## Zn2SSe (space group P3m1), (11-20) surface, 9.6 Å film
HSE06@PBE results
surface electron affinity: 3.12 eV

## MgCdS₂, thin (112̄0)-oriented layer, slab thickness ca. 8 Å, Miller indices {110} in the underlying cubic lattice, Te substitution at the outermost S positions
DFT (r2SCAN) results
electron affinity: 3.51 eV